Simulation summary

Compound  Space group  Method  Result
ZrNbVWO$_{10}$  P2  r2SCAN+rVV10  unit-cell volume (Z = 1) 189.6 Å³
InAl$_{2}$GaP$_{4}$  Pmm2  DFT-HSE06  unit-cell volume 172.7 Å³; number of atoms in the cell 8; volume per atom 21.59 Å³
Ca$_{2}$InO$_{3}$F  P4/nmm  DFT-HSE06  unit-cell volume (Z = 2) 203.7 Å³; volume per atom 14.55 Å³
ZnNi(CN)$_{4}$ (zinc tetracyanonickelate)  P4$_{2}$/mcm  DFT-r2SCAN  unit-cell volume 355.2 Å³; number of atoms in the cell 20
Pd$_{3}$C  R$\bar{3}$c  DFT-PBEsol  unit-cell volume (hexagonal axes, Z = 6) 307.4 Å³
Pt2CuAl  P4/mmm  DFT-PBEsol  unit-cell volume (4 atoms) 54.28 Å³
Cs2RbGdCl6  Fm-3m  PBE+U  unit-cell volume 1576 Å³; number of atoms in the cell 40
ThCo$_{2}$Sn$_{2}$  P4/nmm  DFT-r2SCAN  unit-cell volume 197.3 Å³; number of atoms in the cell 10; volume per atom 19.73 Å³
RuMo$_{2}$  P$\bar{3}$m1  MACE-MPA-0 (machine-learned potential)  unit-cell volume 45.38 Å³; number of formula units Z 1
Nb$_{2}$CSi  Imm2  r2SCAN+rVV10+SOC  unit-cell volume 105.0 Å³; number of formula units Z 2; volume per atom 13.12 Å³
Cs$_{2}$AlGaS$_{4}$  C2  DFT-PBEsol  unit-cell volume 482.5 Å³; number of formula units Z 2
AcAu  Pm$\bar{3}$m  DFT-r2SCAN  unit-cell volume (Z = 1) 59.28 Å³